PET-OMat-S (machine-learned potential) predicts that Mg2CrB6 [P6/mmm] has a conventional cell volume (9 atoms) of 80.54 Å³.